1. Cd5OS4 (I-4m2), at 300 K: r2SCAN intragranular κ_lat along the a axis (grain size 100 nm) 4.1 W/m·K, b-axis κph within one 100 nm crystallite 4.1 W/m·K, κL ∥ c (within one 100 nm grain) 2.0 W/m·K
2. melt-quenched amorphous tantalum titanium germanium niobium oxide (Ta0.52Ti0.21Ge0.2Nb0.07O2.295): r2SCAN+rVV10 (remark: a learned potential made the glass; this method failed its lab check; its conductivities tend to be low) kAF (T = 100 K) 0.351 W/m·K, kAF (T = 150 K) 0.472 W/m·K, kAF (T = 200 K) 0.560 W/m·K, kAF (T = 250 K) 0.624 W/m·K, kAF (T = 400 K) 0.738 W/m·K, kAF (T = 500 K) 0.777 W/m·K
3. Li3V2O4F2 (P21/m): HSE06 theoretical band gap Eg 1.82 eV
4. Pt16La7 (I-42m): r2SCAN formation energy from the elements -1.15 eV per atom
5. bcc Fe (Im-3m), +2% biaxial strain in the (110) plane: LDA (VWN) mean density of states in a window of roughly ±0.2 eV centred on EF 0.991 states/eV per atom, mean Fermi speed 4.056 10⁵ m/s, spin polarization near the Fermi level 41.79 %, highest spin moment of any atom 2.120 μB; vs measured: unstrained Fe (α, Im-3m): ordered moment = 2.175 μB (for Fe, 300 K, spin moment)
6. CuTmS2 (Pnma), at 300 K: r2SCAN 50% thermal conductivity accumulation frequency 37 cm^-1, 90% thermal conductivity accumulation frequency 98 cm^-1
7. AlZr (Pbcm): r2SCAN reflectivity (450 nm) 49 %, reflectivity (550 nm) 53 %, reflectivity (633 nm) 54 %, reflectivity (650 nm) 54 %
8. PaGaBr6 (C2/m): r2SCAN+rVV10 distance to the convex hull 53 meV atom⁻¹, cohesive energy 3.66 eV per atom, ρ 4.63 g/cc, DFT+SOC formation energy -1.326 eV per atom
9. Ti3SiC2 MAX phase, C 1s core electrons, reference: graphite, in space group 194: r2SCAN binding energy with respect to EF 281.75 eV, ΔBE -2.65 eV, core-level shift in the initial-state approximation -1.38 eV, screening contribution to the core-level shift -1.27 eV
10. Sc2S (P4/nmm), (100) facet, terminated by half a layer of Sc2S, with Sc2S beneath: r2SCAN outward relaxation of surface Sc atoms relative to the slab center -0.21 Å, outward relaxation of surface S atoms relative to the slab center 0.11 Å
11. Ni2Co3IrRu2 (Pmmm): PBEsol+DMFT largest local d moment surviving at long times in the paramagnet 0.867 μB, maximum equal-time d-shell moment 1.647 μB, quasiparticle mass enhancement 1.882
12. herzenbergite (SnS), electron carriers: HSE06+SOC maximum power factor per unit relaxation time (PF/τ) at 300 K 3.5 ×10¹⁰ W/(m K² s), maximum power factor per unit relaxation time (PF/τ) at 600 K 9.8 ×10¹⁰ W/(m K² s), maximum power factor per unit relaxation time (PF/τ) at 900 K 28 ×10¹⁰ W/(m K² s)
13. sanbornite (BaSi2O5), potassium at the barium position: DD-RSH-CAM (remark: further charges may be stable) (0/−) CTL above the VBM 2.83 eV, (0/−) CTL below the CBM 6.31 eV
14. Mg4Bi2O9 (P-3c1), at 300 K: r2SCAN frequency ω at which the normalized cumulative κL of 100 nm grains reaches 50% 72 cm^-1, frequency ω at which the normalized cumulative κL of 100 nm grains reaches 90% 222 cm^-1
15. CdK2P2O6 (C2/m): HSE06 theoretical band gap Eg 5.20 eV
16. C12H36Br8N6O2Pd3 (P-1): r2SCAN+rVV10 C 2p orbital occupancy per atom 2.9, band center ε_2p − E_VBM of occupied C states -5.26 eV, O 2p orbital occupancy per atom 5.0, band center ε_2p − E_VBM of occupied O states -4.63 eV, Br 4p orbital occupancy per atom 5.5, band center ε_4p − E_VBM of occupied Br states -1.62 eV
17. H2S (I41/acd): r2SCAN+rVV10 electric field gradient Vzz at H 2.18 ×10²¹ V/m², EFG asymmetry (H) 0.15, H quadrupolar coupling magnitude 0.151 MHz, highest NQR transition frequency for H 0.119 MHz, electric field gradient Vzz at S -23.1 ×10²¹ V/m², EFG asymmetry (S) 0.61
18. Sr4Se3S (R-3m), interstitial S, in the growth that favours it most: r2SCAN+rVV10 with HSE06 band edges (remark: further charges may be stable) defect formation energy at the valence band maximum (q = 0) 1.48 eV, defect formation energy at the valence band maximum (q = -2) 6.91 eV
19. Cu7La8O19 (C2/c): r2SCAN closest Cu–O contact distance 1.88 Å, closest La–O contact distance 2.35 Å
20. LaFe12 (I4/mmm): SOGGA (remark: doubtful: it includes the strain energy of another functional's geometry) formation energy from the elements 0.14 eV per atom
21. Al3GaN4 (Pmn21), antisite nitrogen on the gallium sublattice: r2SCAN with HSE06 band edges zero-phonon line (ZPL) for electron capture at q = 0 2.51 eV, relaxation energy for electron capture in charge state 0 2.41 eV, average vibrational quantum for electron capture by a centre of charge 0 41 meV, lower limit of the Huang-Rhys parameter for electron capture at q = 0 59.5, classical electron capture barrier ΔEb (initial charge 0) 0.00 eV
22. PtBaSb (P63/mmc): r2SCAN+rVV10 electric field gradient Vzz at Ba -6.67 ×10²¹ V/m², EFG asymmetry (Ba) 0.00, Ba quadrupolar coupling magnitude 38.1 MHz, highest NQR transition frequency for Ba 19.0 MHz, electric field gradient Vzz at Sb -16.2 ×10²¹ V/m², EFG asymmetry (Sb) 0.00
23. Ca2Rb2CsF7 (I4/mmm): r2SCAN ΔE(VB1–VB2) 0.00 eV
24. La5PdZn4 (P4/mmm): r2SCAN λ_dip (reflectance) 620 nm, R_min at the reflectivity dip 56 %